RuCu4Al5 intermetallic in Cm, monoclinic, neutral Cu_Al defect (next to 3 Al, 7 Cu and 1 Ru), supercell size: 30 atoms, reference: pure elements by r²SCAN => defect formation enthalpy ΔH_f 1.11 eV
Zn5Te4Se in P3m1, trigonal, neutral V_Zn defect, at the Zn-rich extreme by r2SCAN+rVV10 => defect formation enthalpy ΔH_f 2.24 eV
Sc2Ru3Co intermetallic in R-3m, rhombohedral, neutral Sc_Ru defect, supercell size: 24 atoms, reference: pure elements by HSE06 (remark: doubtful: it includes the strain energy of another functional's geometry) => defect formation enthalpy ΔH_f 0.55 eV
titanium tantalum aluminum nitride Ti3TaAl2N2 in P3m1, trigonal, neutral Ta_Ti defect (site 2 of 3), supercell size: 32 atoms, reference: pure elements by r²SCAN => defect formation enthalpy ΔH_f 0.88 eV
Ti6MoCu intermetallic in I4/mmm, tetragonal, neutral V_Mo defect, supercell size: 32 atoms, reference: pure elements by r2SCAN+SOC (remark: doubtful: it includes the strain energy of another functional's geometry) => defect formation enthalpy ΔH_f 1.23 eV
La2IrIn8 intermetallic in P4/mmm, tetragonal, neutral In_i defect, supercell size: 33 atoms, reference: pure elements by r²SCAN (remark: doubtful) => defect formation enthalpy ΔH_f 0.85 eV
Mg9In2Al in P4/mmm, neutral Mg vacancy (site 1 of 4), 48-atom cell, from the pure elements by HSE06 (remark: doubtful: it includes the strain energy of another functional's geometry) => defect formation enthalpy ΔH_f 0.81 eV
indium gallium sulfide In5GaS8 in I-4, tetragonal, neutral V_S defect (next to 4 In), supercell size: 28 atoms, reference: pure elements by HSE06 (remark: doubtful: it includes the strain energy of another functional's geometry) => defect formation enthalpy ΔH_f 0.73 eV
zirconium oxide Zr3O in R32, rhombohedral, neutral V_Zr defect, 9d site (0.34, 0, 0), Zr-rich conditions by r²SCAN => defect formation enthalpy ΔH_f 2.93 eV
Cu2GeTe3 in Fdd2, orthorhombic, neutral V_Ge defect, supercell size: 24 atoms, reference: pure elements by r²SCAN => defect formation enthalpy ΔH_f 1.03 eV
Ti2MoCu intermetallic in P4/mmm, tetragonal, neutral V_Mo defect, at the Mo-rich extreme by r²SCAN => defect formation enthalpy ΔH_f 2.26 eV
brookite TiO2 in Pbca, orthorhombic, neutral V_O defect, 8c site (0.18, 0.51, 0.35), under O-rich conditions by r²SCAN => defect formation enthalpy ΔH_f 5.00 eV
indium aluminum phosphide In3Al5P8 in R3m, rhombohedral, neutral V_P defect (site 3 of 8), supercell size: 48 atoms, reference: pure elements by r²SCAN => defect formation enthalpy ΔH_f 2.85 eV
strontium arsenide Sr2As in I4/mmm, tetragonal, neutral As_i defect, 30-site supercell, μ_As at the As-rich limit by r2SCAN+D3(BJ) (remark: doubtful: it includes the strain energy of another functional's geometry) => defect formation enthalpy ΔH_f -1.24 eV
CaMgAl intermetallic in C2/m, monoclinic, neutral V_Al defect, supercell size: 36 atoms, reference: pure elements by OFR2 (remark: doubtful: it includes the strain energy of another functional's geometry) => defect formation enthalpy ΔH_f 1.15 eV
CaZrSi2O7 in C2, monoclinic, neutral V_Ca defect, at the Ca-rich extreme by r²SCAN => defect formation enthalpy ΔH_f 11.33 eV